Simulation summary

I4/mmm Bi2O2Te(101) grown on Fm-3m NaCl(100) by r2SCAN+rVV10 with HSE06 band edges -> valence offset (film less substrate) 3.28 eV, conduction offset (film less substrate) -3.20 eV